According to r2SCAN meta-GGA, Cd3Pt2 (space group P-3m1) has a volume of the unit cell (5 atoms) of 99.06 Å³.
According to PET-OMat-S+D3(BJ) (machine-learned potential), HfO2 (space group P-3m1) has a cell volume of 41.18 Å³, a number of formula units Z of 1 and a volume per atom of 13.73 Å³.
According to DFT (PBE), BaCaF2Cl2 (space group R-3m) has a unit cell volume (hexagonal axes) of 448.2 Å³ and a number of formula units Z of 3.
At the r2SCAN meta-GGA level, LiBiO2 (space group Ibam) shows a unit-cell volume of 506.9 Å³, a number of formula units Z of 8 and a volume per atom of 15.84 Å³.
According to DFT (PBEsol), Rb4SeTe (space group R-3m) has a unit cell volume (hexagonal axes) of 825.1 Å³ and a number of formula units Z of 3.
At the r2SCAN meta-GGA level, VSrSbO6 (space group P-31c) shows a unit cell volume of 246.4 Å³, a number of formula units Z of 2 and a volume per atom of 13.69 Å³.
At the rev-vdW-DF2 level, V2O5 (space group P-1) shows a volume of the conventional unit cell of 93.62 Å³ and a number of formula units Z of 1.
At the r2SCAN meta-GGA level, RbPuO3Cl (space group P21/m) shows a unit cell volume of 251.4 Å³ and a number of atoms in the cell of 12.
At the MACE-MPA-0 (machine-learned potential) level, Pd2Ir2Co (space group I4/mmm) shows a cell volume (10 atoms) of 140.9 Å³.
According to WC, In4AsPSb2 (space group Cm) has a unit cell volume of 485.5 Å³ and a number of formula units Z of 2.
According to PBE+D3(BJ), α-Sn (space group Fd-3m) has a cell volume (8 atoms) of 287.0 Å³.
According to DFT (PBEsol), Hf2GeSiO8 (space group P3m1) has a cell volume (12 atoms) of 282.6 Å³ and a volume per atom of 23.55 Å³.
At the DFT (PBEsol) level, Rb (space group I4_1/amd) shows a unit cell volume (4 atoms) of 361.4 Å³.
According to MACE-MPA-0 (machine-learned potential), PdIn2 (space group Fm-3m) has a volume of the unit cell (Z = 4) of 271.6 Å³.
According to r2SCAN+rVV10, MnLiSbTe3 (space group Cm) has a unit cell volume of 324.6 Å³ and a number of formula units Z of 2.
According to PET-OMAD-S+D3(BJ) (machine-learned potential), ZnGeN2 (space group R-3m) has a cell volume V (hexagonal axes, Z = 3) of 111.1 Å³.